With r²SCAN, we obtain for orthorhombic In2Cu3Pt3 (space group Pmmm, orthorhombic) a reflectivity (450 nm) of 52 %, a reflectivity (550 nm) of 59 %, a reflectivity (633 nm) of 63 % and a reflectivity (650 nm) of 64 %.

With r²SCAN, we obtain for tetragonal Ir4Ru4Pr3CsSi8 (space group P4/mmm, tetragonal) a theoretical density of 8.42 g/cc, an energy above the convex hull of competing phases of 74 meV atom⁻¹ and a total density of states (TDOS) at E_F of 0.39 per eV per atom.

Calculations on tetragonal Sr2Cs3Br7 (space group I4/mmm, tetragonal) with r²SCAN with spin–orbit coupling yield a hole-band spin splitting of 0.00 meV, a spin-splitting coefficient α_VB of 0.00 eV Å, a conduction-electron spin splitting of 0.00 meV and a linear spin-splitting coefficient of the conduction band of 0.00 eV Å.

With HSE06, we obtain for rhombohedral BaTl2S2 (space group R-3m, rhombohedral) a calculated lowest direct bandgap of 2.27 eV, a calculated E_gap with SO coupling of 2.05 eV and a calculated smallest direct gap including spin–orbit coupling (SOC) of 2.05 eV.